DFT results

At the r²SCAN level, ordered In0.5Ga0.5N (P-4m2, No. 115) shows a conventional cell volume (4 atoms) of 53.68 Å³.

At the r²SCAN level, AuPt4Ba (Cmmm, No. 65) shows a unit cell volume (12 atoms) of 240.1 Å³.

According to r²SCAN+rVV10, AuCuNiSe (Immm, No. 71) has a unit cell volume of 493.8 Å³ and a number of formula units Z of 8.

At the r²SCAN level, VCdCaO3Te (P1, No. 1) shows a unit cell volume of 1132 Å³ and a number of atoms in the cell of 56.

According to HSE, Al6MnCa (P4/mmm, No. 123) (remark: doubtful) has a conventional cell volume of 158.3 Å³ and a number of formula units Z of 1.

At the r²SCAN level, NaLu2Au3 (P4/mmm) shows a unit cell volume of 131.2 Å³, a number of formula units Z of 1 and a volume per atom of 21.87 Å³.

According to MACE-MPA-0 (machine-learned potential), NbLaO4 (P-4m2, No. 115) has a cell volume (Z = 1) of 76.52 Å³ and a volume per atom of 12.75 Å³.

According to r²SCAN, ZnIr2Zr (P4/mmm, No. 123) has a conventional cell volume (Z = 1) of 62.02 Å³.

At the r²SCAN level, DyMn2Co3 (P6/mmm) shows a cell volume V (6 atoms) of 89.16 Å³.

At the r²SCAN+SOC level, Au4CuIn (C2/m) shows a volume of the unit cell (12 atoms) of 204.7 Å³ and a volume per atom of 17.06 Å³.

According to HSE, ZnTiSb (P4/nmm, No. 129) has a volume of the conventional unit cell (Z = 2) of 115.8 Å³.

According to PET-OMat-S (machine-learned potential), WBaO4 (I4_1/amd, No. 141) has a unit cell volume (24 atoms) of 487.0 Å³.

According to r²SCAN, BaTiF6 (R-3m) has a cell volume (hexagonal axes) of 343.2 Å³, a number of formula units Z of 3 and a volume per atom of 14.30 Å³.

At the PET-OMat-S (machine-learned potential) level, AlNbTi2C2 (P6_3mc, No. 186) shows a unit cell volume of 156.8 Å³ and a number of formula units Z of 2.

At the rSCAN level, bcc Li shows a unit cell volume of 42.25 Å³ and a number of atoms in the cell of 2.

According to r²SCAN+rVV10, TiTe3 (P2_1/m, No. 11) has a volume of the conventional unit cell of 219.3 Å³ and a number of atoms in the cell of 8.

According to r²SCAN, GaNa2RbO3 (Cmcm, No. 63) has a unit cell volume of 418.3 Å³ and a number of atoms in the cell of 28.

According to r²SCAN+rVV10, InRh2Mg (R-3m, No. 166) has a cell volume V (hexagonal axes, Z = 3) of 184.8 Å³ and a volume per atom of 15.40 Å³.

According to r²SCAN, FeCo2Si (Fm-3m, No. 225) has a unit cell volume of 175.7 Å³ and a number of atoms in the cell of 16.

At the r²SCAN+rVV10 level, AlCuRu (Fmmm, No. 69) shows a volume of the conventional unit cell of 317.8 Å³, a number of formula units Z of 8 and a volume per atom of 13.24 Å³.

According to r²SCAN+rVV10, CuLiCO3 (Cmcm, No. 63) has a cell volume V of 258.0 Å³, a number of formula units Z of 4 and a volume per atom of 10.75 Å³.

At the r²SCAN level, ZnMn2N (Cmcm, No. 63) shows a cell volume (16 atoms) of 188.5 Å³ and a volume per atom of 11.78 Å³.

According to r²SCAN+U, MnOF (C2/m, No. 12) has a cell volume V (12 atoms) of 133.8 Å³.

At the GGA-PBE level, Sc2Co17B3 (R-3m) shows a volume of the conventional unit cell (hexagonal axes, Z = 3) of 757.7 Å³.

According to r²SCAN, Zn6Ni5Mn (Immm, No. 71) has a unit cell volume of 287.3 Å³, a number of formula units Z of 2 and a volume per atom of 11.97 Å³.

According to r²SCAN, Cu3Mg2Y3 (P6_3/mcm, No. 193) has a volume of the conventional unit cell of 340.6 Å³ and a number of atoms in the cell of 16.

According to r²SCAN, SnNiSc (F-43m, No. 216) has a unit cell volume of 230.7 Å³ and a number of formula units Z of 4.

At the DFT-LDA level, TaVNi6 (Cmmm) shows a unit cell volume of 177.0 Å³ and a number of formula units Z of 2.

At the GGA-PBEsol level, Ir6FeNb (P-6m2, No. 187) (remark: not the ground state) shows a volume of the conventional unit cell (Z = 1) of 112.6 Å³.

At the r²SCAN+rVV10 level, Nb2Sr5O10 (C2, No. 5) shows a unit cell volume (Z = 2) of 495.0 Å³ and a volume per atom of 14.56 Å³.

According to SCAN+rVV10, Hf2CN4 (P-3m1, No. 164) has a unit cell volume of 84.04 Å³ and a number of atoms in the cell of 7.

According to GGA-PBE, Pb2HfTiO6 (P4mm) has a cell volume of 139.6 Å³ and a number of atoms in the cell of 10.